Simulation summary

Mg2SnSiP4 [I-4] was studied in DFT (r2SCAN), where its unit-cell volume equals 366.3 Å³ and its number of formula units Z equals 2.
Within r2SCAN+rVV10, triclinic NaHS<sub>4</sub> [P-1] is found to have a unit-cell volume of 270.1 Å³, a number of atoms in the cell of 12 and a volume per atom of 22.51 Å³.
orthorhombic ScSn [Cmcm] was studied in HISS, where its unit-cell volume (8 atoms) equals 187.8 Å³.
Within r2SCAN+U, rhombohedral CsMn<sub>2</sub>PuCl<sub>8</sub> [R-3] is found to have a unit-cell volume (hexagonal axes) of 1092 Å³ and a number of atoms in the cell of 36.
rhombohedral TiCoAl<sub>2</sub> [R3m] was studied in EAM (force field) (remark: doubtful: it relaxed to a cell whose proportions differ from the given one's by over 8%), where its unit-cell volume (hexagonal axes, 12 atoms) equals 186.3 Å³.
orthorhombic SnPb<sub>2</sub>SiO<sub>8</sub> [Cmm2] was studied in SevenNet-0+D3(BJ) (machine-learned potential), where its unit-cell volume equals 287.6 Å³, its number of atoms in the cell equals 24 and its volume per atom equals 11.98 Å³.
Within r2SCAN+U, triclinic SrNi<sub>2</sub>O<sub>4</sub> [P-1] is found to have a unit-cell volume (14 atoms) of 168.0 Å³.
Within DFT-PBEsol, trigonal BaCa<sub>2</sub>Ta<sub>3</sub>O<sub>9</sub> [P-3m1] is found to have a unit-cell volume of 195.3 Å³ and a number of formula units Z of 1.
orthorhombic NaBiSTe [Pmm2] was studied in PET-OMAD-S (machine-learned potential), where its unit-cell volume equals 323.2 Å³, its number of formula units Z equals 3 and its volume per atom equals 26.93 Å³.
Within DFT (LDA), AlGaSb2 [P-4m2] is found to have a unit-cell volume of 113.9 Å³ and a number of atoms in the cell of 4.
Within r2SCAN+D3, FeSi-type manganese silicide is found to have a unit-cell volume of 93.20 Å³ and a number of formula units Z of 4.
Within r2SCAN+rVV10, cubic FeCoNi<sub>2</sub> [Fm-3m] is found to have a unit-cell volume (Z = 4) of 178.2 Å³.
trigonal ZnHgSeTe [P3m1] was studied in Stillinger-Weber (force field), where its unit-cell volume equals 222.9 Å³ and its number of atoms in the cell equals 8.
Within PET-OMat-S (machine-learned potential), Co2Ni2Cu [P-3m1] is found to have a unit-cell volume of 54.81 Å³, a number of atoms in the cell of 5 and a volume per atom of 10.96 Å³.
Within r2SCAN+rVV10, monoclinic YPb<sub>2</sub>NbO<sub>6</sub> [C2/m] is found to have a unit-cell volume (Z = 2) of 284.8 Å³.
B1 magnesium selenide was studied in PET-MAD-S 1.6 (machine-learned potential), where its unit-cell volume (Z = 4) equals 164.2 Å³.
Within PET-OMat-S (machine-learned potential), 4H-germanium carbide [P6<sub>3</sub>mc] is found to have a unit-cell volume (8 atoms) of 97.62 Å³ and a volume per atom of 12.20 Å³.
triclinic SrAg<sub>2</sub>SiS<sub>3</sub>Se [P1] was studied in MACE-MPA-0+D3(BJ) (machine-learned potential), where its unit-cell volume equals 172.6 Å³ and its number of formula units Z equals 1.
Within CHGNet 0.3.0+D3(BJ) (machine-learned potential), trigonal PbZnI<sub>4</sub> [P3m1] is found to have a unit-cell volume of 213.8 Å³ and a number of formula units Z of 1.
Within DFT (r2SCAN), rhombohedral NiAu<sub>2</sub>O<sub>2</sub> [R-3m] is found to have a unit-cell volume (hexagonal axes, 15 atoms) of 191.4 Å³ and a volume per atom of 12.76 Å³.
hexagonal Be<sub>3</sub>BN<sub>3</sub> [P6<sub>3</sub>] was studied in r2SCAN+rVV10, where its unit-cell volume equals 98.70 Å³ and its number of formula units Z equals 2.
Within MACE-MPA-0 (machine-learned potential), orthorhombic W<sub>3</sub>GeSi<sub>5</sub> [Fmm2] is found to have a unit-cell volume (Z = 4) of 495.8 Å³.
Within MEAM (force field), trigonal MnFe<sub>2</sub> [P-3m1] is found to have a unit-cell volume (3 atoms) of 35.94 Å³.
Within DFT (LDA), zinc-blende GaN [F-43m] is found to have a unit-cell volume of 92.11 Å³ and a number of formula units Z of 4.
tetragonal GST-124 [I-4m2] was studied in DFT (r2SCAN), where its unit-cell volume equals 445.0 Å³, its number of atoms in the cell equals 14 and its volume per atom equals 31.78 Å³.
trigonal GeBi<sub>4</sub>Te<sub>7</sub> [P-3m1] was studied in GFN1-xTB (tight binding), where its unit-cell volume (12 atoms) equals 346.5 Å³.
Within r2SCAN+rVV10, orthorhombic iodyl disulfate [Pna2<sub>1</sub>] is found to have a unit-cell volume (Z = 4) of 856.8 Å³ and a volume per atom of 14.28 Å³.
Within PET-OMAD-S (machine-learned potential), orthorhombic LiGe<sub>2</sub>N<sub>3</sub> [Cmc2<sub>1</sub>] is found to have a unit-cell volume (24 atoms) of 265.6 Å³ and a volume per atom of 11.07 Å³.
rhombohedral Ca<sub>2</sub>SeTe [R-3m] was studied in DFT (LDA), where its unit-cell volume (hexagonal axes) equals 327.8 Å³ and its number of formula units Z equals 3.
Within DFT (r2SCAN), Sc2TeO6 [P42/mnm] is found to have a unit-cell volume of 212.4 Å³ and a number of atoms in the cell of 18.
orthorhombic indium monobromide [Cmcm] was studied in DFT (LDA), where its unit-cell volume equals 232.7 Å³ and its number of formula units Z equals 4.
Within r2SCAN+U, monoclinic Cd<sub>2</sub>FeO<sub>4</sub> [P2<sub>1</sub>/c] is found to have a unit-cell volume (Z = 2) of 164.5 Å³.